When hexagonal GdCu5 is calculated with r2SCAN, the logarithmic volume derivative of the magnetic moment is -0.04 and the bulk modulus B is 120 GPa.